DFT results

Task: estimate the PET-OMAD-S (machine-learned potential) result for trigonal InAlPAs (P3m1, #156).
Answer: lowest Γ-point phonon frequency excluding acoustic modes (imaginary reported as negative) 55.62 1/cm, isotropically averaged linear thermal expansion coefficient (TEC) at 300 K 4.425 ×10⁻⁶ K⁻¹, α⊥c(300 K) 6.377 ×10⁻⁶ K⁻¹, linear expansion coefficient α∥c at 300 K 0.521 ×10⁻⁶ K⁻¹, macroscopic Grüneisen parameter at 300 K 0.559 and CP(T = 300 K) 89.76 J/(mol K)

Q: What does PBEsol+DMFT give for rhombohedral NbTa2C2 (R-3m, #166)?
A: The electronic specific heat coefficient Cel/T is 3.455 mJ/(mol K²).

Q: What does DFT (r2SCAN) give for Ti12PtSn3 (Pmmm)?
A: The energy above the ground-state hull is 10 meV per atom, the E_coh is 4.90 eV/atom, the electronic density of states at the Fermi level N(EF) is 0.76 per eV per atom, the Sommerfeld constant without mass enhancement is 28.5 mJ/(mol K²), the mass density is 6.71 g/cm^3 and the E_form (SOC) is -0.423 eV/atom.

Task: estimate the DFT (r2SCAN) result for tetragonal LaYMg2 (P4/mmm, #123).
Answer: energy above the ground-state hull 14 meV per atom, E_coh 2.97 eV/atom, electronic density of states at the Fermi level N(EF) 0.87 per eV per atom, Sommerfeld constant without mass enhancement 8.24 mJ/(mol K²) and mass density 3.90 g/cm^3

Q: What does DFT (r2SCAN) give for tetragonal MgBeSn2P4 (I-4, #82)?
A: The heat capacity at constant volume (50 K) is 36.8 J/(mol K), the heat capacity at constant volume (100 K) is 83.2 J/(mol K), the heat capacity at constant volume (200 K) is 144.8 J/(mol K), the heat capacity at constant volume (298 K) is 170.4 J/(mol K), the heat capacity at constant volume (600 K) is 191.2 J/(mol K) and the heat capacity at constant volume (1000 K) is 196.8 J/(mol K).

Q: What does PBEsol+DMFT give for A15 Mo3Ir?
A: The electronic specific heat coefficient Cel/T is 11.628 mJ/(mol K²).

Task: estimate the DFT (r2SCAN) result for Pd3Cu (P63/mmc).
Answer: energy above the ground-state hull 20 meV per atom, E_coh 4.09 eV/atom, electronic density of states at the Fermi level N(EF) 1.09 per eV per atom, Sommerfeld constant without mass enhancement 10.24 mJ/(mol K²) and mass density 11.23 g/cm^3

Q: What does DFT (r2SCAN) give for Ag3AuIn2 (Cmmm)?
A: The energy above the ground-state hull is 82 meV per atom, the E_coh is 2.88 eV/atom, the electronic density of states at the Fermi level N(EF) is 0.30 per eV per atom, the Sommerfeld constant without mass enhancement is 4.20 mJ/(mol K²), the mass density is 10.93 g/cm^3 and the E_form (SOC) is -0.075 eV/atom.

Task: estimate the PBEsol+DMFT result for trigonal TiVHf2S8 (P-3m1, #164).
Answer: electronic specific heat coefficient Cel/T 35.76 mJ/(mol K²)

Task: estimate the r2SCAN+rVV10 result for brannerite-type MgV2O6 (C2/m).
Answer: vib. entropy (50 K) 9.0 J/(mol K), vib. entropy (100 K) 36.0 J/(mol K), vib. entropy (200 K) 100.8 J/(mol K), vib. entropy (298 K) 157.5 J/(mol K), vib. entropy (600 K) 285.3 J/(mol K) and vib. entropy (1000 K) 392.4 J/(mol K)
As measured, it has a standard entropy of 160.8 J/(mol K) (298 K).

Q: What does DFT (r2SCAN) give for orthorhombic aluminum orthoarsenate (AlAsO4) (Cmmm, #65)?
A: The heat capacity at constant volume (50 K) is 3.6 J/(mol K), the heat capacity at constant volume (100 K) is 21.6 J/(mol K), the heat capacity at constant volume (200 K) is 65.4 J/(mol K), the heat capacity at constant volume (298 K) is 96.0 J/(mol K), the heat capacity at constant volume (600 K) is 132.0 J/(mol K) and the heat capacity at constant volume (1000 K) is 142.8 J/(mol K).

Q: What does PBEsol+DMFT give for the (10-11) surface plane of rhombohedral V5Co8 (R-3m, #166) (film 3.9 angstroms in thickness)?
A: The electronic specific heat coefficient Cel/T is 152.0 mJ/(mol K²).

Q: What does PBEsol+DMFT give for monoclinic ZrNbSe4 (P2/m, #10) (-3% uniaxial strain parallel to [001])?
A: The electronic specific heat coefficient Cel/T is 7.254 mJ/(mol K²).

Q: What does DFT (r2SCAN) give for rhombohedral La3Ni7Ga2 (R-3m, #166)?
A: The energy above the ground-state hull is 43 meV per atom, the E_coh is 4.56 eV/atom, the electronic density of states at the Fermi level N(EF) is 0.46 per eV per atom, the Sommerfeld constant without mass enhancement is 13.0 mJ/(mol K²) and the mass density is 8.39 g/cm^3.

Q: What does PBEsol+DMFT give for cubic Fe2Al3Si (Fd-3m, #227)?
A: The electronic specific heat coefficient Cel/T is 10.446 mJ/(mol K²).

Task: estimate the PBEsol+DMFT result for V8Cr (I4/mmm).
Answer: electronic specific heat coefficient Cel/T 40.833 mJ/(mol K²)